DFT results

When TmCuZnS3 (R3m) (temperature: 300) is calculated with DFT-PBEsol, the phonon thermal conductivity κ_ph in the best heat-conducting direction at 300 K (Boltzmann transport, PBEsol functional) is 9.54 W/m·K, the average κ_L at 300 K without isotope scattering (PBEsol, phonon BTE) is 8.71 W/m·K, the four-phonon scattering fraction for heat-carrying phonons at 300 K (BTE, PBEsol) is 12.3 %, the MFP above which phonons contribute half of κ_L at 300 K from the Boltzmann transport equation with PBEsol is 100.3 nm, the a-axis lattice thermal conductivity at 300 K (BTE, PBEsol) is 9.54 W/m·K and the BTE-calculated LTC parallel to the b axis at 300 K using the PBEsol functional is 9.54 W/m·K.
We ran DFT-r2SCAN on Nb3Sr2KO10 (P4/mmm) and found that its lowest zone-center optical phonon frequency (negative if imaginary) is -43.09 cm⁻¹, its mean clamped-ion dielectric constant is 4.145, its n_∞ (orientational average) is 2.036 and its refractive index difference n_e − n_o is -0.182.